{"formula": "Co2GaGe2", "sg": "P-3m1", "xc": "PBE", "unit cell volume (5 atoms) [Å³]": 69.90}
{"formula": "Ba2Sc2Te5", "sg": "C2/m, #12", "xc": "r2SCAN", "volume of the conventional unit cell [Å³]": 1305, "number of atoms in the cell": 36}
{"formula": "ordered In0.4Ga0.4Al0.2As", "sg": "Cm, #8", "xc": "SevenNet-l3i5 (machine-learned potential)", "unit-cell volume [Å³]": 519.9, "number of atoms in the cell": 20}
{"formula": "ordered RbLiSe0.5Te0.5", "sg": "P4mm, #99", "xc": "vdW-DF-cx", "volume of the unit cell (6 atoms) [Å³]": 174.1}
{"formula": "GeTi3O8", "sg": "P2/m, #10", "xc": "PBEsol+U", "cell volume V [Å³]": 125.7, "number of formula units Z": 1}
{"formula": "Au2Cu3NiGa2", "sg": "Amm2", "xc": "r2SCAN", "volume of the conventional unit cell [Å³]": 219.7, "number of formula units Z": 2}
{"formula": "InGa4AlN6", "sg": "Cm", "xc": "CHGNet 0.3.0+D3(BJ) (machine-learned potential)", "unit cell volume [Å³]": 285.2, "number of atoms in the cell": 24, "volume per atom [Å³]": 11.89}
{"formula": "A15 Nb3In", "xc": "r2SCAN", "cell volume [Å³]": 149.4, "number of atoms in the cell": 8}
{"formula": "Na2ThAs2", "sg": "P-3m1, #164", "xc": "r2SCAN", "cell volume [Å³]": 131.9, "number of atoms in the cell": 5, "volume per atom [Å³]": 26.38}
{"formula": "CdCuW2O8", "sg": "P2, #3", "xc": "PBEsol", "cell volume V [Å³]": 140.2, "number of formula units Z": 1}
{"formula": "RbTl2ClBr2", "sg": "Cm, #8", "xc": "PET-OMat-S (machine-learned potential)", "unit cell volume [Å³]": 926.9, "number of formula units Z": 4}
{"formula": "Zr3SSe3Te2", "sg": "P3m1, #156", "xc": "r2SCAN+D3(BJ)", "unit cell volume [Å³]": 240.9, "number of atoms in the cell": 9}
{"formula": "Ca2ZrTiO6", "sg": "Fm-3m, #225", "xc": "MACE-MPA-0 (machine-learned potential)", "unit cell volume [Å³]": 521.3, "number of formula units Z": 4}
{"formula": "wurtzite GaP", "xc": "r2SCAN+D3(BJ)", "volume of the conventional unit cell (4 atoms) [Å³]": 81.20}
{"formula": "SnSe2", "sg": "Ibam, #72", "xc": "PET-MAD-S 1.6+D3(BJ) (machine-learned potential)", "volume of the conventional unit cell [Å³]": 389.2, "number of atoms in the cell": 12}
{"formula": "Na2LaScSeS3", "sg": "Pm, #6", "xc": "r2SCAN", "cell volume V [Å³]": 188.9, "number of atoms in the cell": 8, "volume per atom [Å³]": 23.62}
{"formula": "ThTeO5", "sg": "C2/c, #15", "xc": "r2SCAN", "conventional cell volume (Z = 4) [Å³]": 415.2}
{"formula": "CuPt-ordered InGaSb2", "xc": "PBE", "conventional cell volume (hexagonal axes) [Å³]": 398.0, "number of formula units Z": 3}
{"formula": "anatase-type ZrO2", "xc": "PBEsol", "cell volume V [Å³]": 170.7, "number of atoms in the cell": 12, "volume per atom [Å³]": 14.22}
{"formula": "ZrGeSi2O8", "sg": "Pm, #6", "xc": "MACE-MPA-0 (machine-learned potential)", "cell volume V [Å³]": 116.0, "number of formula units Z": 1}
{"formula": "MgCd4S2Se3", "sg": "R3m, #160", "xc": "r2SCAN", "volume of the unit cell (hexagonal axes) [Å³]": 806.5, "number of formula units Z": 3, "volume per atom [Å³]": 26.88}
{"formula": "LiLaGeSe4", "sg": "Ama2, #40", "xc": "r2SCAN+rVV10", "unit cell volume [Å³]": 712.6, "number of formula units Z": 4, "volume per atom [Å³]": 25.45}
{"formula": "AgGaSeTe", "sg": "P4mm", "xc": "MACE-MPA-0 (machine-learned potential)", "unit cell volume (Z = 1) [Å³]": 91.00}
{"formula": "Cd2ZnSe2S", "sg": "Cmc2_1, #36", "xc": "r2SCAN+rVV10", "unit cell volume [Å³]": 601.0, "number of atoms in the cell": 24, "volume per atom [Å³]": 25.04}
{"formula": "La2Y2PtCu3", "sg": "Cm, #8", "xc": "MACE-MPA-0 (machine-learned potential)", "volume of the conventional unit cell [Å³]": 758.0, "number of atoms in the cell": 32, "volume per atom [Å³]": 23.69}
{"formula": "In5BN6", "sg": "P3m1, #156", "xc": "PET-OMAD-S (machine-learned potential)", "unit cell volume [Å³]": 168.3, "number of formula units Z": 1}
{"formula": "HgZnTe2", "sg": "P-4m2", "xc": "PET-OMat-S (machine-learned potential)", "cell volume V [Å³]": 132.2, "number of atoms in the cell": 4}
{"formula": "Hf8Si8PSe3S4", "sg": "P4mm", "xc": "r2SCAN", "conventional cell volume [Å³]": 413.0, "number of formula units Z": 1}
{"formula": "In3Al2P3Sb2", "sg": "R3m", "xc": "PBEsol", "cell volume V (hexagonal axes, 30 atoms) [Å³]": 803.6}
{"formula": "Al2InGa5As7Sb", "sg": "Pm, #6", "xc": "MACE-MPA-0 (machine-learned potential)", "volume of the unit cell [Å³]": 400.6, "number of formula units Z": 1}
{"formula": "Sc2Co12P7", "sg": "P-6, #174", "xc": "r2SCAN", "cell volume [Å³]": 237.7, "number of formula units Z": 1}
{"formula": "CdZn2STe2", "sg": "I-4m2, #119", "xc": "PBEsol", "volume of the unit cell [Å³]": 319.4, "number of atoms in the cell": 12, "volume per atom [Å³]": 26.62}